First-principles data

- LaNiCuZn2 [Imm2, No. 44]: DFT (r2SCAN) Ni NQCC (absolute value) 11.9 MHz, highest ν_NQR(Ni) 5.95 MHz, principal EFG component Vzz at the Cu site -1.52 ×10²¹ V/m², quadrupole asymmetry parameter for copper 0.16, Cu NQCC (absolute value) 8.09 MHz, highest ν_NQR(Cu) 4.06 MHz
- SrCrIrO6 [P312]: DFT (r2SCAN) Cr NQCC (absolute value) 13.4 MHz, highest ν_NQR(Cr) 6.87 MHz, principal EFG component Vzz at the O site 5.98 ×10²¹ V/m², quadrupole asymmetry parameter for oxygen 0.55, O NQCC (absolute value) 3.70 MHz, highest ν_NQR(O) 1.06 MHz
- Ti2ZnN [Cmcm, No. 63]: DFT (r2SCAN) N NQCC (absolute value) 0.174 MHz, highest ν_NQR(N) 0.152 MHz
- ZrNbSi [P4/nmm]: DFT (r2SCAN) Nb NQCC (absolute value) 16.0 MHz, highest ν_NQR(Nb) 2.67 MHz, principal EFG component Vzz at the Si site -1.20 ×10²¹ V/m², quadrupole asymmetry parameter for silicon 0.00
- Ti2Ni3Al [Cmmm]: DFT (r2SCAN) Al NQCC (absolute value) 7.19 MHz, highest ν_NQR(Al) 2.04 MHz
- CuZn2TeO6 [P2_1/c, No. 14]: r²SCAN+U Zn NQCC (absolute value) 11.0 MHz, highest ν_NQR(Zn) 3.13 MHz, principal EFG component Vzz at the Te site -5.61 ×10²¹ V/m², quadrupole asymmetry parameter for tellurium 0.93
- ordered Cs1.5K0.5CrO4 [P-3m1, No. 164]: DFT (r2SCAN) Cr NQCC (absolute value) 3.73 MHz, highest ν_NQR(Cr) 1.86 MHz
- Li2TlAlO4 [I-42m, No. 121]: DFT (r2SCAN) O NQCC (absolute value) 5.33 MHz, highest ν_NQR(O) 1.56 MHz
- eta-carbide-type Ti3Cu3O: DFT (r2SCAN) O NQCC (absolute value) 0.383 MHz, highest ν_NQR(O) 0.115 MHz
- Ca6N3H2I [P-3m1, No. 164]: DFT (r2SCAN) I NQCC (absolute value) 501 MHz, highest ν_NQR(I) 150 MHz
- CrNb2Se4 [C2/m, No. 12]: DFT (r2SCAN) Nb NQCC (absolute value) 20.5 MHz, highest ν_NQR(Nb) 3.42 MHz
- KBaOsO4 [I4mm]: DFT (r2SCAN) Ba NQCC (absolute value) 4.15 MHz, highest ν_NQR(Ba) 2.08 MHz
- CsK2IrO4 [I4/mmm]: DFT (r2SCAN) K NQCC (absolute value) 1.08 MHz, highest ν_NQR(K) 0.538 MHz, principal EFG component Vzz at the O site -1.95 ×10²¹ V/m², O NQCC (absolute value) 1.21 MHz, highest ν_NQR(O) 0.349 MHz
- Nb2Ni2Ru [P4/mbm]: DFT (r2SCAN) Ni NQCC (absolute value) 30.1 MHz, highest ν_NQR(Ni) 15.9 MHz, principal EFG component Vzz at the Ru site 4.96 ×10²¹ V/m², quadrupole asymmetry parameter for ruthenium 0.00, Ru NQCC (absolute value) 55.2 MHz, highest ν_NQR(Ru) 16.6 MHz
- La2Pd2Ga [Immm, No. 71]: DFT (r2SCAN) Pd NQCC (absolute value) 274 MHz, highest ν_NQR(Pd) 81.7 MHz, principal EFG component Vzz at the Ga site -1.49 ×10²¹ V/m², quadrupole asymmetry parameter for gallium 0.69, Ga NQCC (absolute value) 6.18 MHz, highest ν_NQR(Ga) 3.33 MHz
- Cs3K2AuSb2 [R-3m, No. 166]: r²SCAN+rVV10 Sb NQCC (absolute value) 183 MHz, highest ν_NQR(Sb) 54.8 MHz
- CaLaSe2 [I4_1/amd, No. 141]: r²SCAN+rVV10 La NQCC (absolute value) 10.0 MHz, highest ν_NQR(La) 2.15 MHz, principal EFG component Vzz at the Se site -2.62 ×10²¹ V/m², quadrupole asymmetry parameter for selenium 0.76
- Pd4ZnAl [Pnma, No. 62]: DFT (r2SCAN) Al NQCC (absolute value) 4.48 MHz, highest ν_NQR(Al) 1.28 MHz
- Pd2AuAl2 [P4/mbm]: DFT (r2SCAN) Al NQCC (absolute value) 8.72 MHz, highest ν_NQR(Al) 2.37 MHz
- CaY2HfO6 [R3, No. 146]: DFT (r2SCAN) Hf NQCC (absolute value) 636 MHz, highest ν_NQR(Hf) 136 MHz
- MgNiCo5O12 [P1, No. 1]: r²SCAN+U+rVV10 Ni NQCC (absolute value) 6.96 MHz, highest ν_NQR(Ni) 3.48 MHz
- SrScTiPt2 [I-4m2, No. 119]: DFT (r2SCAN) Sc NQCC (absolute value) 23.0 MHz, highest ν_NQR(Sc) 4.94 MHz, principal EFG component Vzz at the Ti site 2.24 ×10²¹ V/m², quadrupole asymmetry parameter for titanium 0.00, Ti NQCC (absolute value) 13.4 MHz, highest ν_NQR(Ti) 2.86 MHz
- Ra2OBrF [P3m1, No. 156]: r²SCAN+rVV10 Br NQCC (absolute value) 22.8 MHz, highest ν_NQR(Br) 11.4 MHz, principal EFG component Vzz at the F site -0.48 ×10²¹ V/m², quadrupole asymmetry parameter for fluorine 0.00
- GdTcRhSi2 [I-4m2]: DFT (r2SCAN) Tc NQCC (absolute value) 20.7 MHz, highest ν_NQR(Tc) 3.46 MHz, principal EFG component Vzz at the Rh site 6.82 ×10²¹ V/m², quadrupole asymmetry parameter for rhodium 0.00, principal EFG component Vzz at the Si site -2.62 ×10²¹ V/m², quadrupole asymmetry parameter for silicon 0.81
- KLiBaBr4 [P21/m]: r²SCAN+rVV10 Li NQCC (absolute value) 0.033 MHz, highest ν_NQR(Li) 0.017 MHz, principal EFG component Vzz at the Ba site -6.77 ×10²¹ V/m², quadrupole asymmetry parameter for barium 0.68, Ba NQCC (absolute value) 38.6 MHz, highest ν_NQR(Ba) 20.8 MHz
- CaMg2Rh2 [P4/mbm, No. 127]: DFT (r2SCAN) Mg NQCC (absolute value) 4.12 MHz, highest ν_NQR(Mg) 1.14 MHz, principal EFG component Vzz at the Rh site -9.38 ×10²¹ V/m², quadrupole asymmetry parameter for rhodium 0.20
- CaAl2Si2O7(OH)2·H2O [Cmcm]: DFT (r2SCAN) Al NQCC (absolute value) 5.97 MHz, highest ν_NQR(Al) 1.74 MHz, principal EFG component Vzz at the Si site 2.51 ×10²¹ V/m², quadrupole asymmetry parameter for silicon 0.29
- Sc3AlO [P6_3/mmc, No. 194]: DFT (r2SCAN) Al NQCC (absolute value) 1.21 MHz, highest ν_NQR(Al) 0.364 MHz, principal EFG component Vzz at the O site -2.96 ×10²¹ V/m², quadrupole asymmetry parameter for oxygen 0.00, O NQCC (absolute value) 1.83 MHz, highest ν_NQR(O) 0.549 MHz
- La4RuSe2S [P2/m, No. 10]: r²SCAN+rVV10 S NQCC (absolute value) 3.11 MHz, highest ν_NQR(S) 1.58 MHz
- Sr3Nb4O12 [Im-3]: DFT (r2SCAN) Nb NQCC (absolute value) 30.1 MHz, highest ν_NQR(Nb) 5.01 MHz, principal EFG component Vzz at the O site -0.81 ×10²¹ V/m², quadrupole asymmetry parameter for oxygen 0.29, O NQCC (absolute value) 0.503 MHz, highest ν_NQR(O) 0.148 MHz
- LaPtGe [I4_1md, No. 109]: DFT (r2SCAN) Ge NQCC (absolute value) 13.3 MHz, highest ν_NQR(Ge) 2.21 MHz
- Sr2CaPd4Sn3 [P-4m2, No. 115]: DFT (r2SCAN) Ca NQCC (absolute value) 3.38 MHz, highest ν_NQR(Ca) 0.725 MHz